Calculated properties

Compound	Functional	Conventional cell volume (56 atoms) [Å³]
brunogeierite (Fe2GeO4)	PBE	602.4